First-principles data

Q: What does PET-OMat-S (machine-learned potential) give for Fe2PtAl3 (space group P4/mmm) (-1% uniaxial strain along [100])?
A: The energy relative to the unstrained cell is 0.551 meV/atom and the uniaxial stress, positive in tension is -1.419 GPa.

Q: What does PET-OMat-S (machine-learned potential) give for CsAgS3 (space group C2/c) (+2% biaxial strain in the (001) plane)?
A: The energy relative to the unstrained cell is 1.131 meV/atom and the mean in-plane stress, positive in tension is 0.293 GPa.

Q: What does DFT-HSE06 give for Al5N2P2Sb (space group R3m) (ε = +2.25% along [11-20], all other strain components zero)?
A: The energy relative to the unstrained cell is 2.686 meV/atom and the uniaxial stress, positive in tension is 2.612 GPa.

Q: What does PET-MAD-S 1.6 (machine-learned potential) give for In2Ga2Sb3As (space group P3m1) (biaxially strained by +3% in the (0001) plane)?
A: The energy relative to the unstrained cell is 16.06 meV/atom and the mean in-plane stress, positive in tension is 2.728 GPa.

Q: What does rigid-ion Morse (force field) give for Zn2SnSiO6 (space group R3) ((11-20) in-plane biaxial strain of +3.6%, no out-of-plane cell relaxation)?
A: The energy relative to the unstrained cell is 35.47 meV/atom and the mean in-plane stress, positive in tension is 13.95 GPa.

Q: What does SevenNet-l3i5 (machine-learned potential) give for Y2ScAlO6 (space group R-3) (ε_[0001] = +1.6%, uniaxial)?
A: The energy relative to the unstrained cell is 1.937 meV/atom and the uniaxial stress, positive in tension is 3.296 GPa.

Task: estimate the PET-OMat-S (machine-learned potential) result for Mn5Pt (space group Cmmm) (+3.38% [001]/[100] shear strain).
Answer: energy relative to the unstrained cell 4.787 meV/atom and shear stress 3.603 GPa

Task: estimate the vdW-DF2 result for In4Al2P3Sb2As (space group R3) (biaxially strained by -2.25% in the (10-10) plane).
Answer: energy relative to the unstrained cell 8.280 meV/atom and mean in-plane stress, positive in tension -2.006 GPa